LDA+U run on Mg2CdZnTe4 in P-4m2, no. 115, (110) biaxial strain, ε = +1% finished: cell volume per atom = 31.3 Å³/atom
PBEsol run on Mn4Co3Fe in P4/mmm, no. 123 finished: cell volume per atom = 11.0 Å³/atom